First-principles data

## gallium sulfide Ga2S3 (I4_1md, No. 109), at 600 K
r2SCAN+rVV10 results
phonon frequency at 50% of cumulative κ_lat (grain size 100 nm): 45 1/cm
phonon frequency at 90% of cumulative κ_lat (grain size 100 nm): 176 1/cm